Calculated properties

orthorhombic Al5P2As2Sb (Imm2, orthorhombic) / PBEsol / volume of the unit cell 461.0 Å³ / number of atoms in the cell 20
rhombohedral Pb2SnCd2S5 (R3m, rhombohedral) / PBEsol / volume of the unit cell (hexagonal axes, Z = 3) 684.8 Å³ / volume per atom 22.83 Å³
tetragonal RuFe3Zn4 (P4/mmm, tetragonal) / vdW-DF2 / volume of the unit cell 113.5 Å³ / number of atoms in the cell 8
orthorhombic GaAlAs2 (Pmn21, orthorhombic) / PET-OMAD-S (machine-learned potential) / volume of the unit cell 182.6 Å³ / number of formula units Z 2 / volume per atom 22.83 Å³